According to r2SCAN+rVV10, YbCu (space group Pnma) has a shear modulus of 25 GPa and a tensile modulus of 66 GPa.